Simulation summary

With r²SCAN, we obtain for CuMgCa3 (P21/m) a volume of 31 Å³ per atom.